Compound  Functional  Remark  Result
film of monoclinic Zn$_{3}$Mo$_{2}$O$_{9}$(10$\bar{2}$) on monoclinic Ta$_{2}$O$_{5}$(111)  r2SCAN+rVV10  -  interface separation energy 1.17 J m⁻²; d$_{min}$ (film–substrate) 1.97 Å; interfacial dipole 0.04 eV
film of SiC(110) (F$\bar{4}$3m) on tetragonal TlAlF$_{4}$(001)  r2SCAN+rVV10  -  interface separation energy 0.254 J m⁻²; d$_{min}$ (film–substrate) 2.67 Å; interfacial dipole 0.443 eV
P-3m1 CaCd2P2(0001) on R-3 ZnGeO3(0001)  r2SCAN+rVV10  -  interface separation energy 1.03 J m⁻²; d$_{min}$ (film–substrate) 2.42 Å; interfacial dipole -0.599 eV
film of tetragonal Sn(100) on hexagonal AlN(10$\bar{1}$0)  r2SCAN+rVV10  this method failed a lab check: work of separation  interface separation energy 1.13 J m⁻²